First-principles data

Formula  Space group  Functional  Result
CrTa  Cmmm  DFT-r2SCAN  cell volume V (4 atoms) 59.60 Å³
Ga₂CuMn  P4/mmm  DFT-PBEsol  cell volume V (4 atoms) 51.72 Å³
MoGe  P4/nmm  PET-OMAD-S (machine-learned potential)  cell volume V (Z = 2) 59.62 Å³
InBPSb  P3m1  r²SCAN+D3(BJ)  cell volume V 85.72 Å³; number of atoms in the cell 4